Computed values

Within PBE0, Ba4CaTe5 [I4/mmm] (+2.4% biaxial strain in the (110) plane) is found to have a computed band gap of 2.97 eV.